Calculated properties

According to PBE0, Mg on In's site next to a vacancy of In in bixbyite In2O3 (Ia-3) (remark: the host may rearrange around v_In(+1)) has a binding energy (positive if they attract) (Mg_In(-1) + v_In(+1) → Mg_In–v_In(0)) of 1.14 eV.
At the HSE06 level, the H-Ti pair (H_i–Ti_Hf) in monoclinic HfO2 (P2_1/c, monoclinic) shows a binding energy (positive if they attract) (Fermi level at the host's own trapped hole's level) of -0.01 eV, a binding energy (positive if they attract) (Fermi level at mid-gap) of 0.19 eV, a binding energy (positive if they attract) (Fermi level at the conduction band's bottom) of -0.25 eV and a binding energy (positive if they attract) (between neutral defects) of 2.30 eV.
According to HSE06, the La-B pair (La_Hf–B_Si) in hafnon (HfSiO4) has a binding energy (positive if they attract) (B_Si(+1) + La_Hf(-1) → B_Si–La_Hf(0)) of 1.58 eV, a binding energy (positive if they attract) (B_Si(0) + La_Hf(-1) → B_Si–La_Hf(-1)) of 0.61 eV and a binding energy (positive if they attract) (B_Si(-1) + La_Hf(-1) → B_Si–La_Hf(-2)) of -0.08 eV.
At the PBE0 level, the Zn-Mg pair (Zn_Al–Mg_Al) in w-AlN shows a binding energy (positive if they attract) (Mg_Al(0) + Zn_Al(+1) → Mg_Al–Zn_Al(+1)) of 0.17 eV, a binding energy (positive if they attract) (Mg_Al(0) + Zn_Al(0) → Mg_Al–Zn_Al(0)) of 0.13 eV, a binding energy (positive if they attract) (Mg_Al(-1) + Zn_Al(0) → Mg_Al–Zn_Al(-1)) of 0.21 eV and a binding energy (positive if they attract) (Mg_Al(-1) + Zn_Al(-1) → Mg_Al–Zn_Al(-2)) of -0.62 eV.